Computed values

r²SCAN+rVV10 gives Al₂Cu₂TeS₃ (C2) a calculated band gap of 1.60 eV. r²SCAN+rVV10 predicts that thallium indium telluride (Tl₉InTe₆) (I4/m) has a mean Bader charge (Tl) of 0.39 e, a mean Bader charge (In) of 0.83 e and a mean Bader charge (Te) of -0.73 e. r²SCAN with spin–orbit coupling predicts that V₂O₂CN₂ (P3̄m1) has a spin magnetisation of 0.66 T. HSE06 with spin–orbit coupling predicts that Si0.53125Ge0.46875/Si0.40625Ge0.59375 on Si0.5Ge0.5(110) has an electron barrier from the first layer into the second of 0.051 eV, a hole barrier from the first layer into the second of -0.124 eV, a calculated first layer's gap of 0.998 eV and a calculated second layer's gap of 0.925 eV.